First-principles data

Formula, Symmetry, System, Functional, "Energy of H on one atom less that at its best other site, in the RPA [eV]", "Energy of CO on one atom less that at its best other site, in the RPA [eV]"
(0001) Pt4Ag surface, R-3m, sites: 2, the study of adsorption in the RPA (on RPBE's orbitals and structures), 0.01, -0.08